Calculated properties

ScAlP2 (space group P4/nmm)
functional: r2SCAN+rVV10
net moment: 0.00 μB/formula unit

Ba2CuO2Cl (space group R-3m)
functional: r2SCAN+rVV10
magnetic moment: 0.00 μB/formula unit

Ca2Pt2Al (space group C2/c)
functional: PBEsol
total spin moment: 0.00 μB per formula unit

Sb2OS2 (space group P-1)
functional: HSE06+D3
magnetic moment: 0.00 μB/formula unit